{"formula": "Pt2Si", "sg": "P-62m", "xc": "PBE", "unit-cell volume (9 atoms) [Å³]": 133.4, "volume per atom [Å³]": 14.82}
{"formula": "caesium bismuth bromide perovskite", "xc": "revTPSS", "unit-cell volume (Z = 1) [Å³]": 574.1, "volume per atom [Å³]": 41.01}
{"formula": "Li₄Rh₃CoO₈", "sg": "P1̄, no. 2", "xc": "PBE+U", "unit-cell volume [Å³]": 153.4, "number of atoms in the cell": 16}
{"formula": "ZrCuSn", "sg": "P-6m2", "xc": "r2SCAN", "unit-cell volume (6 atoms) [Å³]": 112.9}
{"formula": "BaCdS₂", "sg": "Pnma, no. 62", "xc": "r²SCAN+rVV10", "unit-cell volume [Å³]": 421.0, "number of formula units Z": 4}
{"formula": "KPdCl3", "sg": "C2/m", "xc": "r²SCAN+rVV10", "unit-cell volume (Z = 4) [Å³]": 574.0}
{"formula": "cubic germanium monotelluride", "sg": "Fm3̄m, no. 225", "xc": "revPBE0", "unit-cell volume (8 atoms) [Å³]": 213.2}
{"formula": "RhAu₂Zn₃", "sg": "P4/mmm, no. 123", "xc": "HSE03", "unit-cell volume (Z = 1) [Å³]": 90.63}